Sr$_{8}$PtSi$_{2}$O$_{14}$ (space group C2, No. 5), Sr$_{Pt}$ center, growth conditions giving the lowest defect formation energy; r²SCAN with HSE06 band edges (remark: further charges may be stable); E$_{form}$ at the VBM (q = 0): 4.62 eV; E$_{form}$ at the VBM (q = -1): 5.09 eV; E$_{form}$ at the VBM (q = -2): 6.57 eV
RhPtAl2 (space group I4/mmm); r2SCAN (remark: metallic, and in good metals electrons carry most of the heat); K/G: 2.22; speed of longitudinal sound waves: 5.65 km/s; shear wave velocity: 3.00 km/s; mean sound velocity v$_{m}$: 3.35 km/s; Debye temperature: 416 K; minimum lattice contribution to the thermal conductivity: 1.1 W/m·K
RhNiAl$_{2}$, (110) surface slab, thickness ~12 Å, Ti replacing the outermost Al atoms; HSE06 (remark: doubtful); electronic DOS in a window of about ±0.2 eV centered on the Fermi energy: 0.381 states/eV per atom
CaIn2 (space group P63/mmc), (10-12) surface, ending in In over In and 2 Ca; r2SCAN; scalar surface stress ½ Tr f (positive if tensile): 0.5 N/m